Calculated properties

| Compound | Space group | Functional | Effective mass of electrons [m₀] | experiment |
|---|---|---|---|---|
| Cu2ZnTiS4 | Pmn21 | BLYP | 1.55 | - |
| Cd1 Cl1 F2 H1 | P2₁/m, #11 | r2SCAN+rVV10 | 0.36 | - |
| magnesium sulphate | Pnma, #62 | r²SCAN | 0.51 | - |
| CaNiNpO6 | C2/c | r2SCAN+U | 48.00 | - |
| Bi1 K1 O6 Zr2 | P4mm, #99 | HSE06 | 1.35 | - |
| Ag1 Cr1 S4 Ti1 | P2/m, #10 | r²SCAN | 0.51 | - |
| magnesium dibromide | P3̄m1, #164 | r2SCAN+rVV10 | 0.30 | - |
| barium monoaluminate | P6₃22, #182 | optPBE-vdW | 0.44 | - |
| Al1 As1 H1 Rb1 | P6₃mc, #186 | GGA-PBEsol | 0.41 | - |
| cadmium(II) telluride | R3̄m, #166 | r2SCAN+rVV10 | 0.18 | CdTe (zincblende, F-43m): electron mass = 0.11 m_e (300 K) |
| B1 F1 Te1 | R3m, #160 | LDA | 0.33 | - |
| iron(III) selenite | P6₃/m, #176 | r2SCAN+U | 33.00 | - |
| C₃₂H₃₂N₂O₂ | P1̄, #2 | r2SCAN+rVV10 | 1.20 | - |
| C₉H₁₆N₃O₂P | P2₁, #4 | r2SCAN+rVV10 | 5.60 | - |
| Ca1 Fe3 H1 O9 Si2 | P2₁/c, #14 | r2SCAN+U | 11.00 | - |
| CsRb2AlSb2 | Ibam | r2SCAN+rVV10 | 0.22 | - |